CsCa(CO3)F (space group P-62m), at 300 K
functional: DFT (r2SCAN)
lattice thermal diffusivity: 0.92 mm²/s
isochoric heat capacity: 1.88 MJ/(m³ K)